ReCO4N3H6 (P-1, #2) | r²SCAN+rVV10 | B/G ratio: 1.99 | longitudinal sound velocity: 3.17 km/s | speed of sound (transverse waves): 1.74 km/s | average elastic wave velocity vm: 1.94 km/s | ΘD: 269 K | minimum lattice thermal conductivity κ_min: 0.80 W/mK
Y3AuN (Cmcm, #63) | r²SCAN (remark: metallic, and in good metals electrons carry most of the heat) | B/G ratio: 2.23 | longitudinal sound velocity: 4.50 km/s | speed of sound (transverse waves): 2.38 km/s | average elastic wave velocity vm: 2.66 km/s | ΘD: 285 K | minimum lattice thermal conductivity κ_min: 0.67 W/mK
Nb6MnFe (I4/mmm) | r²SCAN (remark: metallic, and in good metals electrons carry most of the heat) | B/G ratio: 4.02 | longitudinal sound velocity: 4.77 km/s | speed of sound (transverse waves): 2.06 km/s | average elastic wave velocity vm: 2.33 km/s | ΘD: 271 K | minimum lattice thermal conductivity κ_min: 0.76 W/mK
BaCa3Se4 (P63/mmc) | r²SCAN+rVV10 | B/G ratio: 1.57 | longitudinal sound velocity: 4.64 km/s | speed of sound (transverse waves): 2.72 km/s | average elastic wave velocity vm: 3.02 km/s | ΘD: 296 K | minimum lattice thermal conductivity κ_min: 0.61 W/mK
Ba4Au3Si20 (Pm-3n) | r²SCAN (remark: metallic, and in good metals electrons carry most of the heat) | B/G ratio: 1.92 | longitudinal sound velocity: 5.41 km/s | speed of sound (transverse waves): 3.00 km/s | average elastic wave velocity vm: 3.34 km/s | ΘD: 359 K | minimum lattice thermal conductivity κ_min: 0.83 W/mK
La3Cu3Ga (Cmcm, #63) | r²SCAN (remark: metallic, and in good metals electrons carry most of the heat) | B/G ratio: 3.43 | longitudinal sound velocity: 3.46 km/s | speed of sound (transverse waves): 1.59 km/s | average elastic wave velocity vm: 1.79 km/s | ΘD: 188 K | minimum lattice thermal conductivity κ_min: 0.46 W/mK
BaAg6Si2 (P4/mmm) | r²SCAN (remark: metallic, and in good metals electrons carry most of the heat) | B/G ratio: 2.53 | longitudinal sound velocity: 3.97 km/s | speed of sound (transverse waves): 2.02 km/s | average elastic wave velocity vm: 2.26 km/s | ΘD: 249 K | minimum lattice thermal conductivity κ_min: 0.61 W/mK
La2Mn3FeGe4 (P-4m2, #115) | r²SCAN (remark: metallic, and in good metals electrons carry most of the heat) | B/G ratio: 1.48 | longitudinal sound velocity: 4.79 km/s | speed of sound (transverse waves): 2.86 km/s | average elastic wave velocity vm: 3.16 km/s | ΘD: 350 K | minimum lattice thermal conductivity κ_min: 0.81 W/mK
Ba2TiSe5 (P21/c, #14) | r²SCAN+rVV10 | B/G ratio: 1.85 | longitudinal sound velocity: 3.59 km/s | speed of sound (transverse waves): 2.01 km/s | average elastic wave velocity vm: 2.24 km/s | ΘD: 218 K | minimum lattice thermal conductivity κ_min: 0.45 W/mK
BaMgGe2 (Pnma, #62) | r²SCAN (remark: metallic, and in good metals electrons carry most of the heat) | B/G ratio: 1.42 | longitudinal sound velocity: 4.22 km/s | speed of sound (transverse waves): 2.55 km/s | average elastic wave velocity vm: 2.82 km/s | ΘD: 283 K | minimum lattice thermal conductivity κ_min: 0.59 W/mK
Sc2Fe2Si2C (C2/m, #12) | r²SCAN (remark: metallic, and in good metals electrons carry most of the heat) | B/G ratio: 1.69 | longitudinal sound velocity: 7.60 km/s | speed of sound (transverse waves): 4.37 km/s | average elastic wave velocity vm: 4.85 km/s | ΘD: 605 K | minimum lattice thermal conductivity κ_min: 1.6 W/mK
BaLaSn2 (Cmcm, #63) | r²SCAN (remark: metallic, and in good metals electrons carry most of the heat) | B/G ratio: 1.53 | longitudinal sound velocity: 3.55 km/s | speed of sound (transverse waves): 2.09 km/s | average elastic wave velocity vm: 2.32 km/s | ΘD: 209 K | minimum lattice thermal conductivity κ_min: 0.39 W/mK
Sc3TiTa3N8 (R-3m, #166) | r²SCAN (remark: metallic, and in good metals electrons carry most of the heat) | B/G ratio: 1.40 | longitudinal sound velocity: 7.73 km/s | speed of sound (transverse waves): 4.68 km/s | average elastic wave velocity vm: 5.17 km/s | ΘD: 688 K | minimum lattice thermal conductivity κ_min: 1.9 W/mK
SrRh2Bi2 (P21/m) | r²SCAN (remark: metallic, and in good metals electrons carry most of the heat) | B/G ratio: 6.35 | longitudinal sound velocity: 3.26 km/s | speed of sound (transverse waves): 1.18 km/s | average elastic wave velocity vm: 1.34 km/s | ΘD: 138 K | minimum lattice thermal conductivity κ_min: 0.37 W/mK
CrMn3Pd12 (P4/mmm, #123) | r²SCAN (remark: metallic, and in good metals electrons carry most of the heat) | B/G ratio: 2.96 | longitudinal sound velocity: 4.75 km/s | speed of sound (transverse waves): 2.29 km/s | average elastic wave velocity vm: 2.58 km/s | ΘD: 312 K | minimum lattice thermal conductivity κ_min: 0.86 W/mK
ScPd3In2 (P-3m1, #164) | r²SCAN (remark: metallic, and in good metals electrons carry most of the heat) | B/G ratio: 3.59 | longitudinal sound velocity: 4.39 km/s | speed of sound (transverse waves): 1.98 km/s | average elastic wave velocity vm: 2.23 km/s | ΘD: 256 K | minimum lattice thermal conductivity κ_min: 0.69 W/mK